{"formula": "CaAuMg3", "sg": "I4mm", "xc": "DFT-r2SCAN", "unit cell volume [Å³]": 247.2, "number of atoms in the cell": 10}
{"formula": "trigonal TaNb2MoP4", "sg": "P3m1", "xc": "mBEEF", "unit cell volume [Å³]": 121.5, "number of atoms in the cell": 8}
{"formula": "hexagonal MgZrTe2", "sg": "P6_3/mmc", "xc": "mBEEF", "unit cell volume (8 atoms) [Å³]": 199.5}
{"formula": "tetragonal Cu2CdSiSe4", "sg": "I-42m", "xc": "DFT (LDA)", "unit cell volume [Å³]": 344.6, "number of atoms in the cell": 16, "volume per atom [Å³]": 21.54}
{"formula": "rhombohedral InAl3BSb5", "sg": "R3m", "xc": "PET-OMat-S (machine-learned potential)", "unit cell volume (hexagonal axes) [Å³]": 871.5, "number of formula units Z": 3}
{"formula": "cubic ZnTiIrGa", "sg": "F-43m", "xc": "DFT-r2SCAN", "unit cell volume [Å³]": 230.2, "number of atoms in the cell": 16, "volume per atom [Å³]": 14.39}
{"formula": "monoclinic Zr3VMoC5", "sg": "Cm", "xc": "DFT-HSE06", "unit cell volume (20 atoms) [Å³]": 228.2}
{"formula": "monoclinic Tl4SnSe3S", "sg": "Cc", "xc": "r2SCAN+rVV10", "unit cell volume [Å³]": 1090, "number of formula units Z": 4, "volume per atom [Å³]": 30.27}
{"formula": "BaIn2O4", "sg": "P21/c", "xc": "DFT-r2SCAN", "unit cell volume (Z = 8) [Å³]": 828.8, "volume per atom [Å³]": 14.80}
{"formula": "Li4CaCdO4", "sg": "P-3m1", "xc": "r2SCAN+rVV10", "unit cell volume [Å³]": 101.6, "number of formula units Z": 1}
{"formula": "rhombohedral V3Cr3W2", "sg": "R-3m", "xc": "DFT-r2SCAN", "unit cell volume (hexagonal axes) [Å³]": 317.7, "number of atoms in the cell": 24}
{"formula": "tetragonal NdReGe", "sg": "P4/nmm", "xc": "DFT-r2SCAN", "unit cell volume [Å³]": 126.0, "number of formula units Z": 2, "volume per atom [Å³]": 20.99}
{"formula": "monoclinic La4CuAlO8", "sg": "C2/m", "xc": "DFT-PBEsol", "unit cell volume (Z = 2) [Å³]": 373.8}
{"formula": "tetragonal TaVNbRu", "sg": "P4mm", "xc": "MACE-MPA-0 (machine-learned potential)", "unit cell volume [Å³]": 63.89, "number of formula units Z": 1}
{"formula": "PrMnPb2", "sg": "P-62m", "xc": "DFT-PBE", "unit cell volume (Z = 6) [Å³]": 681.1, "volume per atom [Å³]": 28.38}
{"formula": "Rb2CdO2", "sg": "Pbcn", "xc": "DFT-r2SCAN", "unit cell volume (Z = 4) [Å³]": 423.6}
{"formula": "monoclinic MoNiB2", "sg": "P2_1/m", "xc": "DFT-PBEsol", "unit cell volume (Z = 2) [Å³]": 72.66}
{"formula": "triclinic Pr4Sc5Rh7O24", "sg": "P1", "xc": "DFT-r2SCAN", "unit cell volume [Å³]": 458.4, "number of atoms in the cell": 40, "volume per atom [Å³]": 11.46}
{"formula": "rhombohedral Ta2CoNiSi2", "sg": "R-3m", "xc": "r2SCAN+rVV10", "unit cell volume (hexagonal axes) [Å³]": 272.1, "number of atoms in the cell": 18, "volume per atom [Å³]": 15.12}
{"formula": "Ti3MoCuNi", "sg": "I4/mmm", "xc": "HSEsol", "unit cell volume (24 atoms) [Å³]": 338.9}
{"formula": "tetragonal ordered In0.25Al0.75Bi", "sg": "I-42m", "xc": "DFT-r2SCAN", "unit cell volume [Å³]": 538.9, "number of atoms in the cell": 16, "volume per atom [Å³]": 33.68}
{"formula": "Si2GeSn", "sg": "P3m1", "xc": "SevenNet-l3i5 (machine-learned potential)", "unit cell volume [Å³]": 99.92, "number of formula units Z": 1}
{"formula": "NaYbP2S6", "sg": "P-1", "xc": "r2SCAN+rVV10", "unit cell volume (Z = 2) [Å³]": 461.8}
{"formula": "orthorhombic calcium tellurate (CaTeO4)", "sg": "Cmcm", "xc": "MACE-MPA-0 (machine-learned potential)", "unit cell volume (Z = 4) [Å³]": 391.8}
{"formula": "orthorhombic La6Ga2Si", "sg": "Immm", "xc": "DFT-r2SCAN", "unit cell volume (36 atoms) [Å³]": 1110, "volume per atom [Å³]": 30.84}
{"formula": "rhombohedral CdPb3Se2Te2", "sg": "R3m", "xc": "DFT-r2SCAN", "unit cell volume (hexagonal axes, Z = 3) [Å³]": 728.0}
{"formula": "orthorhombic Sc3Sb2Te", "sg": "Immm", "xc": "r2SCAN+rVV10", "unit cell volume [Å³]": 301.9, "number of formula units Z": 2}
{"formula": "rock-salt gallium(II) telluride", "sg": "Fm-3m", "xc": "PET-MAD-S 1.6 (machine-learned potential)", "unit cell volume (Z = 4) [Å³]": 201.4, "volume per atom [Å³]": 25.17}
{"formula": "orthorhombic BaSc2S2Se2", "sg": "Cccm", "xc": "DFT-r2SCAN", "unit cell volume [Å³]": 852.0, "number of atoms in the cell": 28, "volume per atom [Å³]": 30.43}
{"formula": "tetragonal CaRh2Zn9", "sg": "I4_1/amd", "xc": "DFT-r2SCAN", "unit cell volume (48 atoms) [Å³]": 747.8, "volume per atom [Å³]": 15.58}
{"formula": "rock-salt HfN", "sg": "Fm-3m", "xc": "DFT-r2SCAN", "unit cell volume (8 atoms) [Å³]": 92.66, "volume per atom [Å³]": 11.58}
{"formula": "hexagonal Li10N3Cl", "sg": "P-6m2", "xc": "DFT-r2SCAN", "unit cell volume (14 atoms) [Å³]": 177.2, "volume per atom [Å³]": 12.66}